DFT results

When L12 TiIr$_3$ is calculated with r²SCAN, the lowest zone-center optical phonon frequency (negative if imaginary) is 129.3 cm⁻¹.
We ran HSE06 on the (10$\bar{1}$0) hexagonal Sc$_3$Pt$_2$Sn$_3$ surface (P$\bar{6}$2m) (12.8 Å slab) (remark: doubtful: it includes the strain energy of another functional's geometry) and found that its γ$_{surf}$ is 1.45 J/m².
We ran r2SCAN+U on O3-type NaCrO$_2$ and found that its magnetic moment is 0.00 μB per atom.
When orthorhombic CON$_6$ (Pnma) is calculated with r²SCAN, the E$_g$ (r2SCAN, no SOC) is 4.00 eV.
When orthorhombic Sc$_2$Pt$_5$Ge (Pbam) is calculated with LDA, the mean density of states in a window of roughly ±0.4 eV centred on E$_F$ is 0.578 states/eV per atom.
When a lithium interstitial (Li$_{\mathrm{i}}$) in orthorhombic Au$_2$O$_3$ (Fdd2) is calculated with DD-RSH-CAM (remark: further charges may be stable), the (+/0) charge transition level above the VBM is 2.54 eV and the (+/0) charge transition level below the CBM is 0.55 eV.
When rhombohedral CdInSbSe (R3m) (at T = 300 K) is calculated with r2SCAN+rVV10, the phonon frequency below which 50% of the heat is carried is 28 cm⁻¹ and the phonon frequency below which 90% of the heat is carried is 59 cm⁻¹.
When the (001) orthorhombic Ca$_2$In surface (Pnma) (Ca termination above In) is calculated with r²SCAN, the outward displacement of the outermost Ca atoms relative to the slab centre is 0.02 Å.